First-principles data

VCo<sub>7</sub> (Fm-3m, no. 225) by r²SCAN, with independent particles → film's extinction coefficient k at 365 nm 3.81, film's refractive index n at 365 nm 2.37